Calculated properties

Compound & Functional & Remark & Electronic contribution to the dielectric constant & Static dielectric constant \\
\hline
Ta$_2$O$_5$-Nb$_2$O$_5$-ZrO$_2$-HfO$_2$ glass (molar ratio 43.2:16.8:24:16) & r²SCAN+rVV10 & a learned potential made the glass & 4.50 & 20.7 \\
La$_2$O$_3$-Bi$_2$O$_3$-HfO$_2$ glass (molar ratio 45:35.1:19.8) & r²SCAN+rVV10 & a learned potential made the glass & 4.72 & 25.8 \\
SiO$_2$-B$_2$O$_3$ glass (molar ratio 95.3:4.7) & r²SCAN+rVV10 & a learned potential made the glass; the cells have voids & 2.14 & 3.75 \\
SiO$_2$-P$_2$O$_5$ glass (molar ratio 92.5:7.5) & r²SCAN+rVV10 & a learned potential made the glass; the cells have voids & 2.11 & 3.85 \\
amorphous Si77Sr14Mg9 oxide & r²SCAN+rVV10 & a learned potential made the glass & 2.33 & 5.59 \\
S$_{79}$As$_{15}$Ge$_6$ glass & r²SCAN+rVV10 & a learned potential made the glass & 5.08 & 6.22 \\
Hf$_{0.64}$Al$_{0.36}$O$_{0.78}$N$_{0.69}$ glass & r²SCAN+rVV10 & a learned potential made the glass & 5.17 & 20.6 \\
Se$_{65}$Ge$_{22}$In$_{13}$ glass & r²SCAN+rVV10 & a learned potential made the glass & 7.30 & 12.3 \\
Te$_{61}$Si$_{39}$ glass & r²SCAN+rVV10 & a learned potential made the glass & 8.99 & 12.1 \\
HfO$_2$-Ta$_2$O$_5$ glass (molar ratio 90.1:9.9) & r²SCAN+rVV10 & a learned potential made the glass & 4.46 & 20.2 \\
SiO$_2$-K$_2$O glass (molar ratio 93.6:6.4) & r²SCAN+rVV10 & a learned potential made the glass; the cells have voids & 2.13 & 4.72 \\
amorphous Ti63Al20La17 oxide & r²SCAN+rVV10 & a learned potential made the glass & 4.71 & 24.9 \\
SiO$_2$-MgO-P$_2$O$_5$ glass (molar ratio 86.6:10.3:3.1) & r²SCAN+rVV10 & a learned potential made the glass & 2.22 & 4.40 \\
amorphous Zn36In24Sn22Mg18 oxide & r²SCAN+rVV10 & a learned potential made the glass & 4.06 & 14.1 \\
Si$_{0.91}$Sr$_{0.09}$O$_{0.47}$N$_{0.96}$ glass & r²SCAN+rVV10 & a learned potential made the glass & 3.54 & 8.36 \\
Al$_2$O$_3$-GeO$_2$-B$_2$O$_3$ glass (molar ratio 68.1:23:8.8) & r²SCAN+rVV10 & a learned potential made the glass & 2.90 & 8.83 \\